Crystal  Space group  Theory  Result
In3AlNAs3  P3m1, No. 156  DFT (r2SCAN)  cell volume V (Z = 1) 188.6 Å³
Sc8Ge3Te4Se  R-3m, No. 166  DFT (r2SCAN)  cell volume V (hexagonal axes, Z = 3) 1115 Å³